At the r2SCAN meta-GGA level, InBaLi (No. 139) shows a mean Bader charge on lithium atoms of 0.84 e, a mean Bader charge on barium atoms of 1.11 e and a mean Bader charge on indium atoms of -1.96 e.

According to r2SCAN meta-GGA, La2RuRhB2N2 (P-4m2) has a Vzz(La) of -6.91 ×10²¹ V/m², a (Vxx − Vyy)/Vzz at the La site of 0.04, a magnitude of the La quadrupole coupling constant of 34.4 MHz, a highest zero-field quadrupole resonance frequency of the La nuclei of 7.37 MHz, a Vzz(Ru) of 12.6 ×10²¹ V/m² and a (Vxx − Vyy)/Vzz at the Ru site of 0.00.